Simulation summary

- In11Se16 (P-4m2): r²SCAN+rVV10 C11 74.3 GPa, C12 28.3 GPa, C13 42.8 GPa, C33 51.0 GPa, C44 26.0 GPa, C66 7.8 GPa
- CaUO2(SeO3)2 (P-1): DFT (r2SCAN) C45 4.0 GPa, C46 7.0 GPa, C56 3.6 GPa
- monoclinic intermetallic Ca₂RhCu (P2₁/m, No. 11): DFT (r2SCAN) C46 0.8 GPa
- orthorhombic intermetallic SrZn₄ (Cmcm, No. 63): DFT (r2SCAN) C44 33.4 GPa, C55 41.4 GPa, C66 27.6 GPa